With WC, we obtain for MgCu2WN4 in #121 a cell volume of 191.7 Å³ and a number of formula units Z of 2.